Q: What does r²SCAN give for PtAsS [No. 29]?
A: The states at Fermi level with spin-orbit coupling is 0.44 per eV per atom.

Task: estimate the r²SCAN result for Ta$_{2}$NbW$_{3}$ [No. 65].
Answer: states at Fermi level with spin-orbit coupling 0.74 per eV per atom and cohesive energy with spin-orbit coupling 7.44 eV/atom

Task: estimate the r²SCAN result for Ba$_{2}$PdCu$_{3}$Sn$_{4}$ [No. 115].
Answer: states at Fermi level with spin-orbit coupling 0.47 per eV per atom

Task: estimate the r²SCAN result for Gd3YAu4 [Pmm2].
Answer: states at Fermi level with spin-orbit coupling 0.64 per eV per atom

Task: estimate the r²SCAN result for ZrTaRu$_{2}$ [No. 123].
Answer: states at Fermi level with spin-orbit coupling 0.66 per eV per atom and cohesive energy with spin-orbit coupling 6.86 eV/atom

Task: estimate the r²SCAN result for ErOs2 [P63/mmc].
Answer: states at Fermi level with spin-orbit coupling 0.97 per eV per atom

Q: What does r²SCAN give for La8Co3Ir2 [C2/m]?
A: The states at Fermi level with spin-orbit coupling is 0.67 per eV per atom and the cohesive energy with spin-orbit coupling is 4.64 eV/atom.

Q: What does r²SCAN give for VCoRhIr [No. 47]?
A: The states at Fermi level with spin-orbit coupling is 0.66 per eV per atom and the cohesive energy with spin-orbit coupling is 5.57 eV/atom.